Q: What does DFT-HSE06 give for Sn on Si's site next to interstitial Li in diamond cubic Si (space group Fd-3m) (remark: shallow levels aren't counted)?
A: The stable charge state for all Fermi levels in the gap is 1 e.